Calculated properties

With r2SCAN, we obtain for intermetallic Ru₂Sn₃Pb (No. 42) a unit-cell volume (Z = 4) of 483.1 Å³ and a volume per atom of 20.13 Å³.

With PBEsol, we obtain for NaLaHf2O6 (I-42m) a unit-cell volume (20 atoms) of 259.9 Å³ and a volume per atom of 13.00 Å³.

Calculations on the potassium rubidium manganese fluoride KRbMnF₅ (No. 47) with CHGNet 0.3.0 (machine-learned potential) yield a unit-cell volume (8 atoms) of 154.1 Å³ and a volume per atom of 19.26 Å³.

With r2SCAN, we obtain for Nb5W4 (I4/mmm) a unit-cell volume of 305.1 Å³ and a number of formula units Z of 2.

With LDA, we obtain for ordered W₀.₇₅Mo₀.₂₅S₂ (No. 44) a unit-cell volume (24 atoms) of 407.2 Å³.

Calculations on fergusonite TaYO₄ (No. 15) with r2SCAN yield a unit-cell volume (Z = 4) of 294.5 Å³ and a volume per atom of 12.27 Å³.

With HISS, we obtain for CsSbBr₆ (No. 148) a unit-cell volume (hexagonal axes, 24 atoms) of 909.1 Å³.

With rev-vdW-DF2, we obtain for the chromium vanadium chloride CrVCl₆ (No. 146) a unit-cell volume (hexagonal axes, 24 atoms) of 522.6 Å³.

Calculations on ordered CsTa₀.₇₅Nb₀.₂₅O₃ (No. 229) with r2SCAN yield a unit-cell volume (40 atoms) of 558.6 Å³.

With LDA, we obtain for Ca3Ag3PAs2 (P-6) a unit-cell volume of 176.0 Å³, a number of atoms in the cell of 9 and a volume per atom of 19.55 Å³.

Calculations on the bismuth titanium vanadium oxide Bi₂Ti₂V₂O₁₁ (No. 1) with PBE+U yield a unit-cell volume (17 atoms) of 212.7 Å³.

With r2SCAN+rVV10, we obtain for NbNi3P3 (P21/m) a unit-cell volume (Z = 2) of 181.6 Å³.

With r2SCAN, we obtain for RhAsTe (No. 198) a unit-cell volume (Z = 4) of 238.7 Å³.

Calculations on ordered BiSbSe₀.₅Te₂.₅ (No. 6) with PBE+D3(BJ) yield a unit-cell volume (10 atoms) of 318.2 Å³.

Calculations on Sb₈Se₃ (No. 166) with r2SCAN+D4 yield a unit-cell volume (hexagonal axes, Z = 3) of 970.9 Å³.

With r2SCAN, we obtain for intermetallic Fe₂Pt (No. 139) a unit-cell volume of 79.38 Å³, a number of atoms in the cell of 6 and a volume per atom of 13.23 Å³.

With r2SCAN, we obtain for the titanium nickel silicide Ti₄NiSi (No. 124) a unit-cell volume (12 atoms) of 183.0 Å³.

With HSE06+D3, we obtain for Ge3Se5F2 (P21) a unit-cell volume (20 atoms) of 470.6 Å³.

Calculations on PbNiF6 (Fm-3m) with r2SCAN yield a unit-cell volume (32 atoms) of 529.0 Å³.

Calculations on GeSn₂N₄ (No. 11) with AM05 yield a unit-cell volume of 217.2 Å³, a number of atoms in the cell of 14 and a volume per atom of 15.52 Å³.

Calculations on intermetallic Zr₃CuZn₂ (No. 123) with r2SCAN+rVV10 yield a unit-cell volume of 106.8 Å³ and a number of atoms in the cell of 6.

With BEEF-vdW, we obtain for the barium strontium hafnium oxide BaSrHf₂O₆ (No. 160) (remark: doubtful) a unit-cell volume (hexagonal axes) of 437.1 Å³ and a number of formula units Z of 3.

Calculations on ordered ZrS₁.₇₅Te₀.₂₅ (No. 160) with HISS yield a unit-cell volume (hexagonal axes) of 891.4 Å³ and a number of atoms in the cell of 36.

Calculations on MoW₂SiC₄ (No. 156) with r2SCAN+SOC yield a unit-cell volume (8 atoms) of 96.93 Å³ and a volume per atom of 12.12 Å³.

Calculations on AlGaZnS₃O (No. 1) with PBEsol yield a unit-cell volume of 128.9 Å³, a number of atoms in the cell of 7 and a volume per atom of 18.41 Å³.

With PBE+D3(BJ), we obtain for the bismuth iodide BiI₃ (No. 162) a unit-cell volume (8 atoms) of 338.3 Å³.

Calculations on the manganese scandium titanium oxide MnScTiO₅ (No. 61) with r2SCAN+U yield a unit-cell volume of 772.5 Å³ and a number of formula units Z of 8.

Calculations on VKBrCl₅ (No. 44) with LDA yield a unit-cell volume of 404.5 Å³ and a number of formula units Z of 2.

Calculations on Mo2SiSe2S4 (P21/c) with r2SCAN yield a unit-cell volume of 861.1 Å³, a number of formula units Z of 4 and a volume per atom of 23.92 Å³.

Calculations on ordered NaTa₀.₅Nb₀.₅O₃ (No. 146) with SevenNet-l3i5 (machine-learned potential) yield a unit-cell volume (hexagonal axes, 30 atoms) of 372.1 Å³.

With r2SCAN0, we obtain for AlGa₅NP₅ (No. 8) a unit-cell volume of 442.8 Å³ and a number of atoms in the cell of 24.

Calculations on ZrGeO₄ (No. 88) with rigid-ion Morse (force field) yield a unit-cell volume of 252.9 Å³ and a number of formula units Z of 4.